First-principles data

When Sc4Os7Ge6 (space group Im-3m) is calculated with DFT-PBE, the conventional cell volume (34 atoms) is 547.1 Å³.

We ran DFT (r2SCAN) on orthorhombic Zr<sub>2</sub>Ni<sub>2</sub>Si (space group #71) and found that its unit-cell volume (Z = 2) is 154.4 Å³ and its volume per atom is 15.44 Å³.

We ran DFT (r2SCAN) on Cu4AgBi (space group F-43m) and found that its unit cell volume (24 atoms) is 361.0 Å³.

We ran DFT (r2SCAN) on tetragonal Fe<sub>2</sub>CoAlC (space group #123) (remark: doubtful) and found that its unit-cell volume (Z = 1) is 53.93 Å³.

When orthorhombic Cu<sub>3</sub>Ag<sub>2</sub>Sn (space group #38) is calculated with PET-OMat-S (machine-learned potential), the unit-cell volume is 188.4 Å³, the number of formula units Z is 2 and the volume per atom is 15.70 Å³.

When AlGaAs2 (space group Cm) is calculated with GFN1-xTB (tight binding), the cell volume V is 547.5 Å³, the number of formula units Z is 6 and the volume per atom is 22.81 Å³.

When L12 Fe<sub>3</sub>Pt (space group #221) is calculated with DFT-PBEsol, the cell volume V is 49.65 Å³, the number of atoms in the cell is 4 and the volume per atom is 12.41 Å³.

When OsSbTe (space group P21/c) is calculated with r²SCAN+rVV10, the unit cell volume (Z = 4) is 266.9 Å³.

When Ca7W4O19 (space group C2/m) is calculated with r²SCANh, the conventional cell volume is 721.8 Å³, the number of atoms in the cell is 60 and the volume per atom is 12.03 Å³.

When Ga2LuAlS6 (space group R3) is calculated with DFT (LDA), the unit cell volume (hexagonal axes, 30 atoms) is 561.3 Å³.

We ran DFT (r2SCAN) on rhombohedral Na<sub>4</sub>SrAs<sub>2</sub> (space group #166) and found that its volume of the conventional unit cell (hexagonal axes, Z = 3) is 533.0 Å³ and its volume per atom is 25.38 Å³.

We ran DFT-PBEsol on monoclinic MoVSe<sub>4</sub> (space group #7) and found that its volume of the unit cell is 236.4 Å³ and its number of formula units Z is 2.

We ran DFT (r2SCAN) on CuAuAl2Se4 (space group I-42m) and found that its volume of the unit cell (16 atoms) is 365.8 Å³ and its volume per atom is 22.86 Å³.

When ThCr2Si2-type BaCo<sub>2</sub>As<sub>2</sub> is calculated with DFT (r2SCAN), the unit-cell volume (Z = 2) is 197.7 Å³.

When monoclinic La<sub>2</sub>LuScO<sub>6</sub> (space group #6) is calculated with MACE-MPA-0 (machine-learned potential), the unit cell volume (Z = 1) is 165.5 Å³.

When orthorhombic Au<sub>5</sub>Ag<sub>6</sub>Sn (space group #71) is calculated with PET-MAD-S 1.6 (machine-learned potential), the cell volume is 432.6 Å³, the number of formula units Z is 2 and the volume per atom is 18.03 Å³.

When monoclinic Cs<sub>2</sub>AcBr<sub>5</sub> (space group #11) is calculated with r²SCAN+rVV10, the cell volume V is 687.5 Å³ and the number of formula units Z is 2.

We ran r²SCAN+D3(BJ)-ATM on monoclinic hafnium oxide and found that its volume of the conventional unit cell is 137.6 Å³, its number of atoms in the cell is 12 and its volume per atom is 11.47 Å³.

We ran r²SCAN+rVV10 on CuIr2 (space group P-3m1) and found that its cell volume is 40.08 Å³ and its number of formula units Z is 1.

We ran PET-OMat-S (machine-learned potential) on cubic CsInBr<sub>3</sub> (space group #225) and found that its unit cell volume is 1601 Å³ and its number of atoms in the cell is 40.

When cubic FeCoAs (space group #216) is calculated with DFT (r2SCAN), the volume of the unit cell (Z = 4) is 165.6 Å³ and the volume per atom is 13.80 Å³.

We ran DFT (r2SCAN) on rhombohedral UNbC<sub>2</sub> (space group #166) and found that its unit cell volume (hexagonal axes, Z = 3) is 156.5 Å³ and its volume per atom is 13.04 Å³.

We ran DFT (r2SCAN) on tetragonal MgAg<sub>2</sub>Zn (space group #123) and found that its unit cell volume is 66.50 Å³ and its number of formula units Z is 1.

When monoclinic Zn<sub>2</sub>Sn<sub>2</sub>PSb<sub>3</sub> (space group #5) is calculated with PET-OMAD-S (machine-learned potential), the cell volume V is 455.3 Å³ and the number of formula units Z is 2.